Computed values

Task: estimate the PBEsol result for HgAlSBr (#156).
Answer: unit cell volume 107.3 Å³ and number of formula units Z 1

Q: What does r2SCAN+D4 give for BiSb₃Te₆ (#160)?
A: The volume of the conventional unit cell (hexagonal axes) is 1012 Å³ and the number of atoms in the cell is 30.

Task: estimate the PBEsol result for MnP-type chromium phosphide.
Answer: unit cell volume (Z = 4) 93.84 Å³

Q: What does MACE-MPA-0 (machine-learned potential) give for Au4Co2Pd3Sb3 (P3m1)?
A: The volume of the unit cell is 242.8 Å³, the number of atoms in the cell is 12 and the volume per atom is 20.23 Å³.

Task: estimate the PBE result for Fe₅Co (#164).
Answer: unit cell volume (6 atoms) 65.75 Å³

Task: estimate the r2SCAN+rVV10 result for Rb2Na3Nb5O15 (R3c).
Answer: unit cell volume (hexagonal axes) 1896 Å³ and number of formula units Z 6

Task: estimate the PET-MAD-S 1.6 (machine-learned potential) result for ZrNbN₂ (#164).
Answer: unit cell volume (12 atoms) 137.7 Å³

Q: What does r²SCAN give for CaCdVO₃Te (#11)?
A: The cell volume (70 atoms) is 1392 Å³.

Task: estimate the PBEsol result for CuPt-ordered InP₀.₅As₀.₅ (#160).
Answer: volume of the conventional unit cell (hexagonal axes, 12 atoms) 321.6 Å³

Q: What does r2SCAN+rVV10 give for Na₂Mg₂OS₂ (#139)?
A: The unit cell volume is 228.9 Å³ and the number of formula units Z is 2.

Q: What does PBEsol give for CuIn₂PSe₂ (#119)?
A: The volume of the conventional unit cell (Z = 2) is 294.3 Å³.

Q: What does PBEsol give for MgTiS₃ (#1)?
A: The cell volume (Z = 2) is 192.6 Å³.

Q: What does r²SCAN give for LiZrNbCu (#25)?
A: The volume of the unit cell (Z = 2) is 131.1 Å³ and the volume per atom is 16.38 Å³.

Q: What does HSE06 give for seifertite (silica) (#60)?
A: The unit cell volume (12 atoms) is 91.28 Å³.

Q: What does rev-vdW-DF2 give for Zn₂In₂S₅ (#160)?
A: The unit cell volume (hexagonal axes) is 599.9 Å³, the number of atoms in the cell is 27 and the volume per atom is 22.22 Å³.

Task: estimate the r²SCAN result for Ba₂CaTaO₅(OH) (#8).
Answer: unit cell volume (22 atoms) 312.6 Å³